DFT results

CaAlTaO5 (#15) by DFT-r2SCAN => high-frequency dielectric constant ε_∞ 3.66, lowest optical phonon frequency at Γ 44 cm⁻¹, highest phonon frequency at Γ with the non-analytical term correction 945 cm⁻¹, mean polar phonon frequency 94 cm⁻¹
TmPtSi (#62) by DFT-PBE => calculated density 11.89 g/cm^3, energy relative to competing phases -119 meV per atom, DOS at E_F 0.42 per eV per atom
B2 CaPd by PET-OMat-S (machine-learned potential) => Voigt–Reuss–Hill shear modulus 9.88 GPa, VRH Young's modulus 27.90 GPa, stiffness matrix element C11 55.41 GPa, stiffness matrix element C12 51.47 GPa, stiffness matrix element C44 24.30 GPa, Hill-averaged Poisson ratio 0.412
CaLuNi3Si5 (Ima2) by DFT-PBE => calculated density 5.87 g/cm^3, energy relative to competing phases -13 meV per atom, atomization energy per atom 4.99 eV/atom, DOS at E_F 0.21 per eV per atom
VTe2, 2D sheet, double layer, interlayer rotation 180°, Te at the V top site by DFT (LDA) => largest single-site spin moment (m_max) 0.598 μB, interlayer binding energy of the bilayer 0.305 J m-2
TiF2 (#162) by r2SCAN+U => maximum local magnetic moment 1.44 μB
Al2Se3 (#146), Sb_{Se} center (site 2 of 4), 1 out of 24 by HSE06+D3(BJ) => theoretical largest spacing between adjacent energy levels near the Fermi level 1.777 eV, theoretical HOMO-LUMO gap 0.239 eV, total magnetization of the cell 1 μB, largest single-site spin moment (m_max) 0.094 μB [lab value: undoped Al2Se3 (α): band gap 3.1 eV]
cubic SrCl2 by r2SCAN+D3 => calculated density 3.13 g/cm^3, energy relative to competing phases -272 meV per atom [lab value: density 3.05 g/cm³ (given as specific gravity)]
Mg2GeSiN4 (P21) by DFT-PBEsol => static dielectric constant ε_0 9.1
Fe2AsSe3 (#6), double counting: fixed, kelvin: 600 by PBEsol+DMFT at 600 K with a fixed double counting, paramagnetic => energy gap from paramagnetic DMFT 0.0 eV, mass renormalisation factor within DMFT 2.0, γ_DMFT per f.u. 18.8 mJ/(mol K²), largest long-lived local moment along one axis in paramagnetic DMFT 0.8 μB, largest equal-time local moment ⟨m_z²⟩^(1/2) from dynamical mean-field theory (DMFT) 1.78 μB
CdGeO3 perovskite by DFT-r2SCAN => dimensionless Fröhlich parameter α (electrons) 1.11, large electron polaron binding energy 80.1 meV, Fröhlich polaron coupling constant α_h of valence-band holes 3.15, Fröhlich polaron binding energy for holes 234.3 meV, average LO phonon energy 71 meV, clamped-ion dielectric constant ε_∞ for polaron modeling 4.58
GaRuO4 (#14) by DFT-HSE06 => average volume per atom 10.3 Å³/atom
N3S4Br (P21/m) by an optimally tuned hybrid with spin-orbit coupling => theoretical VBM–CBM gap 3.37 eV
Ti3B4 (#71) by DFT-r2SCAN => average volume per atom 9.7 Å³/atom
LaPdH3 (Pm-3m) by DFT-r2SCAN => ΔE_f -0.57 eV/atom
ordered Sc0.5In0.5N (#123) by DFT-PBEsol (remark: doubtful) => directionally averaged hole effective mass (harmonic mean) 0.514 mₑ